Computed values

We ran r²SCAN+rVV10 on Y₃ZnTe in C2/m, monoclinic and found that its elastic stiffness C11 is 105 GPa, its elastic stiffness C12 is 53.1 GPa, its elastic stiffness C13 is 31.3 GPa, its elastic stiffness C22 is 103 GPa, its elastic stiffness C23 is 26.7 GPa and its elastic stiffness C33 is 117 GPa.

When Y₆GaSe₅ in C2/m, monoclinic is calculated with r2SCAN meta-GGA, the elastic stiffness C46 is 21.1 GPa.

We ran r²SCAN+rVV10 on C₄H₁₄Cl₂N₂O in C2/c, monoclinic (remark: elastically unstable) and found that its elastic stiffness C46 is 3.1 GPa.

We ran r²SCAN+rVV10 on PdC10N2H10I2 in C2/m and found that its elastic stiffness C11 is 11.9 GPa, its elastic stiffness C12 is 4.0 GPa, its elastic stiffness C13 is 8.8 GPa, its elastic stiffness C22 is 39.2 GPa, its elastic stiffness C23 is 6.3 GPa and its elastic stiffness C33 is 14.0 GPa.

When La₆Ru₂Ag in C2/m, monoclinic is calculated with r2SCAN meta-GGA, the elastic stiffness C11 is 57.9 GPa, the elastic stiffness C12 is 43.7 GPa, the elastic stiffness C13 is 23.9 GPa, the elastic stiffness C22 is 66.3 GPa, the elastic stiffness C23 is 23.4 GPa and the elastic stiffness C33 is 80.6 GPa.

When Ca2Pt3Ge in R-3m is calculated with r2SCAN meta-GGA, the elastic stiffness C11 is 225 GPa, the elastic stiffness C12 is 77.5 GPa, the elastic stiffness C13 is 84.9 GPa, the elastic stiffness C33 is 218 GPa, the elastic stiffness C44 is 29.9 GPa and the elastic stiffness C14 is 2.5 GPa.

When Ba₂Mg₃F₁₀ in C2/m, monoclinic is calculated with r2SCAN meta-GGA, the elastic stiffness C11 is 152 GPa, the elastic stiffness C12 is 50.4 GPa, the elastic stiffness C13 is 53.6 GPa, the elastic stiffness C22 is 128 GPa, the elastic stiffness C23 is 58.5 GPa and the elastic stiffness C33 is 100 GPa.

When LaMg₉Al₃ in C2/m, monoclinic is calculated with r2SCAN meta-GGA, the elastic stiffness C46 is -0.6 GPa.

When Sn₂GeAsP₂ in Fmm2, orthorhombic is calculated with r2SCAN meta-GGA, the elastic stiffness C11 is 178 GPa, the elastic stiffness C12 is 48.6 GPa, the elastic stiffness C13 is 21.0 GPa, the elastic stiffness C22 is 179 GPa, the elastic stiffness C23 is 25.1 GPa and the elastic stiffness C33 is 101 GPa.

When ordered Ba₀.₅Ca₂.₅Ag in Immm, orthorhombic is calculated with r2SCAN meta-GGA, the elastic stiffness C44 is 9.2 GPa, the elastic stiffness C55 is 8.8 GPa and the elastic stiffness C66 is 12.0 GPa.

When CdSiAsP in Cc, monoclinic is calculated with r2SCAN meta-GGA, the elastic stiffness C11 is 133 GPa, the elastic stiffness C12 is 36.7 GPa, the elastic stiffness C13 is 60.7 GPa, the elastic stiffness C22 is 132 GPa, the elastic stiffness C23 is 60.6 GPa and the elastic stiffness C33 is 98.2 GPa.

When Mg₅WRh₆ in Immm, orthorhombic is calculated with r2SCAN meta-GGA, the elastic stiffness C44 is 88.9 GPa, the elastic stiffness C55 is 64.8 GPa and the elastic stiffness C66 is 83.8 GPa.

When Ca3SnF2 in Cmcm is calculated with r2SCAN meta-GGA, the elastic stiffness C11 is 74.9 GPa, the elastic stiffness C12 is 28.5 GPa, the elastic stiffness C13 is 29.7 GPa, the elastic stiffness C22 is 64.8 GPa, the elastic stiffness C23 is 30.1 GPa and the elastic stiffness C33 is 98.0 GPa.

We ran r2SCAN meta-GGA on SrV₂TeO₈ in C2/m, monoclinic and found that its elastic stiffness C11 is 58.8 GPa, its elastic stiffness C12 is 34.5 GPa, its elastic stiffness C13 is 24.6 GPa, its elastic stiffness C22 is 147 GPa, its elastic stiffness C23 is 61.0 GPa and its elastic stiffness C33 is 103 GPa.

When α-Po is calculated with r²SCAN+rVV10, the elastic stiffness C11 is 97.2 GPa, the elastic stiffness C12 is 30.5 GPa and the elastic stiffness C44 is 2.1 GPa.

When Ag6AlF12 in R-3 is calculated with r2SCAN meta-GGA, the elastic stiffness C11 is 104 GPa, the elastic stiffness C12 is 73.5 GPa, the elastic stiffness C13 is 50.9 GPa, the elastic stiffness C33 is 71.4 GPa, the elastic stiffness C44 is 10.2 GPa and the elastic stiffness C14 is 2.4 GPa.

When Y₆C₂TeS₃ in C2/m, monoclinic is calculated with r2SCAN meta-GGA, the elastic stiffness C46 is -8.3 GPa.

When Ni₃Zn₂B in C2/m, monoclinic is calculated with r2SCAN meta-GGA, the elastic stiffness C46 is 0.0 GPa.

When ordered Sr₁.₅Ca₀.₅Pt in C2/m, monoclinic is calculated with r2SCAN meta-GGA, the elastic stiffness C11 is 48.3 GPa, the elastic stiffness C12 is 23.7 GPa, the elastic stiffness C13 is 14.9 GPa, the elastic stiffness C22 is 47.0 GPa, the elastic stiffness C23 is 17.4 GPa and the elastic stiffness C33 is 50.6 GPa.

We ran r2SCAN meta-GGA on Hf₂AuSi₂ in P4/mbm, tetragonal and found that its elastic stiffness C11 is 214 GPa, its elastic stiffness C12 is 132 GPa, its elastic stiffness C13 is 128 GPa, its elastic stiffness C33 is 233 GPa, its elastic stiffness C44 is 122 GPa and its elastic stiffness C66 is 83.4 GPa.

When ZnIn₂Te₂S₂ in P1, triclinic is calculated with r²SCAN+rVV10, the elastic stiffness C44 is 29.5 GPa, the elastic stiffness C55 is 26.8 GPa, the elastic stiffness C66 is 28.9 GPa, the elastic stiffness C14 is -0.8 GPa, the elastic stiffness C15 is -0.2 GPa and the elastic stiffness C16 is 1.0 GPa.

When NbMoS₄ in Pm, monoclinic is calculated with r²SCAN+rVV10, the elastic stiffness C11 is 213 GPa, the elastic stiffness C12 is 53.0 GPa, the elastic stiffness C13 is 9.2 GPa, the elastic stiffness C22 is 215 GPa, the elastic stiffness C23 is 9.2 GPa and the elastic stiffness C33 is 51.9 GPa.

When C₄H₆ClN₃Zn in P2₁/c, monoclinic is calculated with r²SCAN+rVV10, the elastic stiffness C11 is 20.3 GPa, the elastic stiffness C12 is 16.6 GPa, the elastic stiffness C13 is 16.9 GPa, the elastic stiffness C22 is 34.4 GPa, the elastic stiffness C23 is 28.0 GPa and the elastic stiffness C33 is 47.6 GPa.

When Ca₂Pt₂Ag in Immm, orthorhombic is calculated with r2SCAN meta-GGA, the elastic stiffness C44 is 23.2 GPa, the elastic stiffness C55 is 26.1 GPa and the elastic stiffness C66 is 39.1 GPa.